| Crystal | Space group | Theory | Result |
|---|---|---|---|
| monoclinic YAl3N4 | Cm, monoclinic | r2SCAN | largest principal value of the lattice thermal conductivity tensor at 300 K calculated with the r²SCAN functional 43.18 W/mK |
| SrSn2I6 | C2/m | r2SCAN+rVV10 | elastic shear modulus 6.6 GPa; Young modulus 17.0 GPa; Poisson's ratio ν 0.30; calculated density 4.72 g/cc; hydrostatic bulk modulus 13.7 GPa; Ranganathan–Ostoja-Starzewski anisotropy index 0.26 |